Simulation summary

Compound & Symmetry & System & Functional & Remark & Result \\
\hline
La2Hf2O5S2 & I4/mmm & holes & r2SCAN + spin-orbit coupling & - & Seebeck coefficient S at T = 600 K and doping concentration 1e+18 cm⁻³ 626 μV K⁻¹; Seebeck coefficient S at T = 600 K and doping concentration 1e+19 cm⁻³ 429 μV K⁻¹; Seebeck coefficient S at T = 600 K and doping concentration 1e+20 cm⁻³ 243 μV K⁻¹; Seebeck coefficient S at T = 600 K and doping concentration 1e+21 cm⁻³ 113 μV K⁻¹ \\
stannite-type Cu₂HgSnTe₄ & - & holes & r2SCAN + spin-orbit coupling & The undoped crystal's own electrons and holes change the coefficient by 10 μV/K or more up to 10²⁰ per cm³ at 300 K, up to 10²⁰ at 600 K and up to 10²⁰ at 900 K, and the second set's often at heavier doping and lower temperature too. Those values, of which some even have their sign reversed, hang on the overlap, and on giving electrons and holes the same relaxation time. r2SCAN can close a real gap. HSE06 gives these bands a gap of 0.19 eV & Seebeck coefficient S at T = 600 K and doping concentration 1e+18 cm⁻³ -19 μV K⁻¹; Seebeck coefficient S at T = 600 K and doping concentration 1e+19 cm⁻³ -13 μV K⁻¹; Seebeck coefficient S at T = 600 K and doping concentration 1e+20 cm⁻³ 34 μV K⁻¹; Seebeck coefficient S at T = 600 K and doping concentration 1e+21 cm⁻³ 68 μV K⁻¹ \\
CsK$_2$Sc(PO$_4$)$_2$ & P$\bar{3}$m1, #164 & positive charge carriers (holes) & HSE06 + spin-orbit coupling & - & Seebeck coefficient S at T = 600 K and doping concentration 1e+18 cm⁻³ 827 μV K⁻¹; Seebeck coefficient S at T = 600 K and doping concentration 1e+19 cm⁻³ 628 μV K⁻¹; Seebeck coefficient S at T = 600 K and doping concentration 1e+20 cm⁻³ 430 μV K⁻¹; Seebeck coefficient S at T = 600 K and doping concentration 1e+21 cm⁻³ 231 μV K⁻¹ \\
CsLi$_2$(NH$_2$)$_3$ & Cmcm, #63 & n-type carriers & r2SCAN + spin-orbit coupling & - & Seebeck coefficient S at T = 600 K and doping concentration 1e+18 cm⁻³ -490 μV K⁻¹; Seebeck coefficient S at T = 600 K and doping concentration 1e+19 cm⁻³ -294 μV K⁻¹; Seebeck coefficient S at T = 600 K and doping concentration 1e+20 cm⁻³ -122 μV K⁻¹ \\